{"formula": "AgInS2", "sg": "R-3m", "case": "(10-14) surface, ending in AgInS2 over AgInS2, from the bulk band edges", "xc": "r2SCAN", "valence band maximum below the vacuum level [eV]": 5.2}